crystal; space group; system; functional; result
triclinic zirconium(II) bromide; #2; -; r²SCAN+rVV10; "Pugh's ratio B/G 1.36; vl 3.27 km s⁻¹; vt 1.99 km s⁻¹; mean sound velocity vm 2.20 km s⁻¹; θD 217 K; κL,min 0.44 W/m-K"
monoclinic Pt2Ni3B2; #12; -; LDA (VWN); D(E) averaged from about 0.2 eV below to about 0.2 eV above EF 0.485 states/eV per atom
α-mercury(II) sulfide; -; holes; HSE06 + SOC; "thermoelectric power (TEP) at 300 K with doping of 1e+18 per cubic centimetre 628 μV K⁻¹; thermoelectric power (TEP) at 300 K with doping of 1e+19 per cubic centimetre 430 μV K⁻¹; thermoelectric power (TEP) at 300 K with doping of 1e+20 per cubic centimetre 239 μV K⁻¹; thermoelectric power (TEP) at 300 K with doping of 1e+21 per cubic centimetre 80 μV K⁻¹"
NiVSe4; Cm; -; r²SCAN+rVV10; "Ni 3d electron count per atom (filled states) 8.6; mean energy of the filled nickel 3d states measured from the Fermi level -2.82 eV; V 3d electron count per atom (filled states) 3.7; mean energy of the filled vanadium 3d states measured from the Fermi level -2.16 eV; Se 4p electron count per atom (filled states) 4.4; mean energy of the filled selenium 4p states measured from the Fermi level -3.22 eV"